Task: estimate the r²SCAN, harmonic result for orthorhombic perovskite SrHfO3 (Pnma, #62).
Answer: ratio of the lowest phonon gap's upper edge to its lower (1 if there is no gap) by r2SCAN 1.12, zero-point energy by r2SCAN 55.5 meV per atom, vibrational entropy at 298 K by r2SCAN 119.5 J/(mol K) and harmonic heat capacity per volume at 298 K by r2SCAN 2.485 MJ/(m³·K)
In the lab, it shows a standard entropy of 113 J/(mol K) (298 K).

Q: What does DFT-r2SCAN give for Sr3IrO6 (R-3)?
A: The vibrational entropy (50 K) is 19 J/(mol K), the vibrational entropy (100 K) is 64 J/(mol K), the vibrational entropy (200 K) is 156 J/(mol K), the vibrational entropy (298 K) is 230 J/(mol K), the vibrational entropy (600 K) is 385 J/(mol K) and the vibrational entropy (1000 K) is 508 J/(mol K).

Task: estimate the r²SCAN+rVV10 result for amorphous Sn34Ga33In33 oxide (remark: a learned potential made the glass).
Answer: vibrational entropy at 300 K 2.44 k_B per atom and zero-point energy 67.0 meV/atom

Q: What does PBEsol+DMFT give for alpha-Sr2VO4 (I4/mmm)?
A: The electronic heat capacity coefficient γ is 33.586 mJ/(mol K²).